{"compound": "CoO2H", "space_group": "Pbcn, orthorhombic", "method": "Slack's formula on r2SCAN+rVV10's elastic constants", "lattice thermal conductivity at 300 K by Slack's formula [W/(m K)]": 28.5}
{"compound": "Be2ZnH6", "space_group": "Ibam", "method": "r2SCAN shifted to the HSE06 gap", "refractive index at long wavelengths": 1.80, "electronic permittivity": 3.23, "refractive index at 589 nm": 1.83, "birefringence at long wavelengths": 0.029, "birefringence at 589 nm": 0.033, "Abbe number": 33}
{"compound": "La2Mn2C2N", "space_group": "C2/m, monoclinic", "method": "r2SCAN + SOC", "orbital moments (spins along [0.46 0 1], C) [μB]": -0.002}
{"compound": "Ta2Pd4Pt", "space_group": "C2/m, monoclinic", "method": "r2SCAN meta-GGA", "unscreened plasma energy of free electrons [eV]": 3.53, "least unscreened plasma energy over polarisations [eV]": 2.70, "lowest plasmon [eV]": 22.74, "sunlight absorbed by an opaque piece [%]": 47, "daylight through a 10 nm film [%]": 18, "width of hyperbolic range [eV]": 0.00}
{"compound": "(10-10)-oriented SrZn2 surface", "space_group": "P63/mmc, hexagonal", "system": "thickness t = 10.0 Å", "method": "SOGGA", "remark": "doubtful: it includes the strain energy of another functional's geometry", "surface energy [J/m2]": 0.66}
{"compound": "inverse Heusler Fe2CoGe", "method": "OFR2", "reflectance at 589 nm [%]": 64.66, "refractive index at 589 nm": 2.803, "extinction coefficient at 589 nm": 4.155, "refractive index at 193 nm": 2.177, "extinction coefficient at 193 nm": 2.026}
{"compound": "Sr2CuO2Br", "space_group": "R-3m, rhombohedral", "method": "the Bethe-Salpeter equation for an X-ray absorption spectrum (on r2SCAN's bands)", "cross-section at the first peak of the O K edge by the Bethe-Salpeter equation [Mb]": 2.17}
{"compound": "KMnSe2", "space_group": "I-4m2", "system": "on the lattice of KMnTe2", "method": "DFT (PBEsol)", "lowest optical phonon at the zone centre (negative if imaginary) [cm⁻¹]": 40.04}
{"compound": "UOsGa5", "space_group": "P4/mmm", "system": "+3% biaxial strain in the (100) plane", "method": "DFT-LDA", "density of states within about 0.4 eV of the Fermi level [states/eV per atom]": 0.874, "largest spin moment on one atom [μB]": 1.483, "energy relative to the unstrained cell [meV/atom]": 24.58, "mean in-plane stress, positive in tension [GPa]": 7.088}
{"compound": "Rb3TlNp2Te6", "space_group": "C2/m", "method": "r2SCAN+rVV10", "site moments (Tl) [μB]": -0.06, "site moments (Np) [μB]": 3.53}
{"compound": "Tb4Ga2O9", "space_group": "P21/c, monoclinic", "method": "HSE06 hybrid DFT", "remark": "4f levels left out", "computed band gap [eV]": 5.14}
{"compound": "orthorhombic Sc2S3 (001) grown on tetragonal GeO2 (100)", "method": "r2SCAN+rVV10", "work of separation [J/m²]": 0.46, "shortest distance across [Å]": 2.17, "interface dipole [eV]": -0.68}
{"compound": "V4SiSb2", "space_group": "I4/mcm", "method": "r2SCAN meta-GGA", "shear modulus [GPa]": 78, "Young's modulus [GPa]": 181}
{"compound": "Al4SnO7", "space_group": "Pmn21, orthorhombic", "system": "at a temperature of 300 K", "method": "r2SCAN meta-GGA", "frequency below which heat is carried in 100 nm grains (50%) [cm-1]": 76, "frequency below which heat is carried in 100 nm grains (90%) [cm-1]": 351}
{"compound": "FeRh2Cu", "space_group": "P4/mmm, tetragonal", "method": "r2SCAN meta-GGA", "remark": "metallic, and in good metals electrons carry most of the heat", "bulk over shear modulus": 2.71, "longitudinal sound speed [km/s]": 5.49, "transverse sound speed [km/s]": 2.73, "mean sound speed [km/s]": 3.07, "Debye temperature [K]": 388, "minimum lattice thermal conductivity [W/(m K)]": 1.1}
{"compound": "Al5C3N", "space_group": "P63/mmc, hexagonal", "system": "N-site vacancy, growth conditions giving the lowest defect formation energy", "method": "r2SCAN with HSE06 band edges", "remark": "further charges may be stable", "formation energy with Fermi level in mid gap [eV]": 0.81}